DFT results

Crystal, Symmetry, System, Theory, Result
cubic AgYGe, F-43m, at 300 K, r²SCAN, median free path of the heat carriers 88 nm; v_median of heat-carrying phonons 2.3 km/s; κ-weighted median phonon relaxation time 30 ps
hexagonal WP(10-10), P6_3/mmc, -, r²SCAN, specific surface energy 1.49 J m⁻²